crystal & symmetry & case & functional & mean density of states in a window of roughly ±0.2 eV centred on E$_{F}$ [states/eV per atom] \\
\hline
Mn2B & I4/mcm & +1.5% biaxial strain in the (001) plane & r2SCAN+rVV10 & 0.779 \\